Q: What does r²SCAN+rVV10 give for Ba₄SeS₃ (space group Cmmm)?
A: The conduction-band density-of-states effective mass is 1.0 m₀, the N_c at room temperature is 2.7e+19 cm⁻³, the energy offset of the second conduction band from the first is 0.00 eV, the effective mass of a hole (m*_h) is 0.92 m₀, the hole density-of-states effective mass is 2.0 m₀ and the hole effective density of states (Nv) at room temperature is 7.2e+19 cm⁻³.

Q: What does r²SCAN give for SrZrF₆ (space group Fm3̄m)?
A: The conduction-band density-of-states effective mass is 14 m₀, the N_c at room temperature is 1.4e+21 cm⁻³, the energy offset of the second conduction band from the first is 0.00 eV, the effective mass of a hole (m*_h) is 7.9 m₀, the hole density-of-states effective mass is 25 m₀ and the hole effective density of states (Nv) at room temperature is 3.2e+21 cm⁻³.

Task: estimate the r²SCAN result for Na₂MgUS₄ (space group P2/m).
Answer: conduction-band density-of-states effective mass 2.4 m₀, N_c at room temperature 9.3e+19 cm⁻³, E(next same-spin CB) − E(lowest CB) 0.17 eV, absolute energy difference between the majority- and minority-spin conduction band edges 0.86 eV, effective mass of a hole (m*_h) 1.9 m₀ and hole density-of-states effective mass 5.3 m₀

Task: estimate the r²SCAN result for rutile GeO₂.
Answer: conduction-band density-of-states effective mass 0.27 m₀, N_c at room temperature 3.5e+18 cm⁻³, energy offset of the second conduction band from the first 4.07 eV, effective mass of a hole (m*_h) 1.4 m₀, hole density-of-states effective mass 1.4 m₀ and hole effective density of states (Nv) at room temperature 4e+19 cm⁻³

Task: estimate the r²SCAN+rVV10 result for K2Na2ThSe4 (space group C2/m).
Answer: conduction-band density-of-states effective mass 2.4 m₀, N_c at room temperature 9.1e+19 cm⁻³, energy offset of the second conduction band from the first 0.29 eV, effective mass of a hole (m*_h) 2.1 m₀, hole density-of-states effective mass 3.6 m₀ and hole effective density of states (Nv) at room temperature 1.7e+20 cm⁻³

Task: estimate the r²SCAN+U result for Mg14NiCoO16 (space group P4/mmm).
Answer: conduction-band density-of-states effective mass 21 m₀, N_c at room temperature 2.4e+21 cm⁻³, E(next same-spin CB) − E(lowest CB) 0.36 eV, effective mass of a hole (m*_h) 15 m₀, hole density-of-states effective mass 14 m₀ and hole effective density of states (Nv) at room temperature 1.3e+21 cm⁻³

Q: What does r²SCAN give for Fr₂BaP₂O₆ (space group R3̄m)?
A: The conduction-band density-of-states effective mass is 0.48 m₀, the N_c at room temperature is 8.5e+18 cm⁻³, the energy offset of the second conduction band from the first is 0.94 eV, the effective mass of a hole (m*_h) is 2.3 m₀, the hole density-of-states effective mass is 4.9 m₀ and the hole effective density of states (Nv) at room temperature is 2.7e+20 cm⁻³.

Task: estimate the r²SCAN+rVV10 result for KNa₂LaBr₆ (space group R3).
Answer: conduction-band density-of-states effective mass 45 m₀, N_c at room temperature 7.7e+21 cm⁻³, energy offset of the second conduction band from the first 0.04 eV, effective mass of a hole (m*_h) 17 m₀, hole density-of-states effective mass 19 m₀ and hole effective density of states (Nv) at room temperature 2e+21 cm⁻³